- triclinic Li2Mn2OF6 [P-1, no. 2]: r2SCAN+U E_form -2.81 eV/atom
- tetragonal LaSc2Co [P4/mmm, no. 123]: r2SCAN E_form -0.12 eV/atom